RhPd8Ag2 (No. 12) by r2SCAN with spin–orbit coupling → spin magnetisation 0.27 T